DFT results

* Ba2OTe [P4/nmm]: MACE-MPA-0 (machine-learned potential) volume of the conventional unit cell (8 atoms) 265.8 Å³, volume per atom 33.22 Å³
* KNa2Pb2Cl8 [P-1]: PBEsol cell volume 395.2 Å³, number of atoms in the cell 13
* NbPdZn [Cmcm]: r2SCAN unit cell volume (Z = 4) 183.8 Å³
* TlAgPuCl6 [P-31c]: r2SCAN+U cell volume V 579.1 Å³, number of atoms in the cell 18
* PbSi2Ge3 [I-4m2]: MACE-MPA-0 (machine-learned potential) unit cell volume 295.8 Å³, number of atoms in the cell 12, volume per atom 24.65 Å³
* LiSeO3F [C2/m]: SevenNet-l3i5+D3(BJ) (machine-learned potential) volume of the conventional unit cell 332.4 Å³, number of formula units Z 4
* SrMg2O3 [Immm]: PBEsol cell volume (Z = 2) 145.8 Å³
* PtSeO4 [Cmcm]: HSE06 volume of the conventional unit cell 286.0 Å³, number of formula units Z 4, volume per atom 11.92 Å³